* K3CuAg2C6 (space group C2/m): DFT (PBEsol) (remark: doubtful: it relaxed to a cell whose proportions differ from the given one's by over 8%) static relative permittivity 6
* MgHfIrAl (space group No. 216): DFT (r2SCAN) static relative permittivity 33
* CuScS2 (space group C2/m): DFT (r2SCAN) static relative permittivity 17
* Mn2(BO3)F (space group Pnma): r²SCAN+U and HSE06 static relative permittivity 10
* Ba2CdTeO6 (space group R-3), +3.6% biaxial strain in the (0001) plane, other dimensions held: DFT (PBEsol) (remark: doubtful) static relative permittivity 25
* ordered Cd$_{0.2}$Mg$_{0.8}$S$_{0.8}$Se$_{0.2}$ (space group No. 119), under biaxial strain of -1.5% in the (110) plane: DFT (r2SCAN) static relative permittivity 7
* Tb$_{2}$Hf$_{2}$O$_{7}$ (space group No. 40): hybrid DFT (HSE06) static relative permittivity 21
* Nd4Cu2O7 (space group C2/m): DFT (r2SCAN) static relative permittivity 22
* tin(II) oxalate (SnC$_{2}$O$_{4}$) (space group No. 15): r²SCAN and r²SCAN+rVV10 static relative permittivity 10
* Zn$_{2}$AlNO$_{2}$ (space group No. 36): r²SCAN+D3(BJ) static relative permittivity 9
* Li5NBr2 (space group Immm), at 12 GPa: DFT (PBEsol) static relative permittivity 7
* BaLaCuSeS$_{2}$ (space group No. 63): r²SCAN and r²SCAN+rVV10 static relative permittivity 14
* gamma-sodium aluminate: DFT (r2SCAN) static relative permittivity 6
* AgBS2 (space group C2/c): DFT (PBEsol) static relative permittivity 10
* ordered Sc$_{0.25}$Ga$_{0.25}$Al$_{0.5}$N (space group No. 10): DFT (PBEsol) static relative permittivity 34
* NaLaRuH$_{6}$ (space group No. 216), sheared by +4.5% between the [001] and [110] axes: DFT (PBEsol) static relative permittivity 12
* La3CoWO6S3 (space group P63/m): DFT (r2SCAN) static relative permittivity 23
* Ca$_{2}$ZrSi$_{4}$O$_{12}$ (space group No. 11): DFT (r2SCAN) static relative permittivity 10
* Ga$_{4}$AlInN$_{6}$ (space group No. 146): DFT (PBEsol) static relative permittivity 11
* Sr2PtN2 (space group I4/mmm): r²SCAN and HSE06 static relative permittivity 17
* CuNbO$_{3}$ (space group No. 12): DFT (r2SCAN) static relative permittivity 18
* ScCd$_{2}$BiO$_{6}$ (space group No. 146), in the ScZn$_{2}$BiO$_{6}$ lattice: DFT (r2SCAN) static relative permittivity 15
* Hf2Ni2AlSb (space group I-42d): DFT (r2SCAN) static relative permittivity 25
* Er(SeO$_{3}$)F (space group No. 14): DFT (r2SCAN) static relative permittivity 10